First-principles data

formula; space group; system; functional; WF [eV]
BiSc4Si2O4; I4/mmm; (105)-oriented surface; r²SCAN; 3.90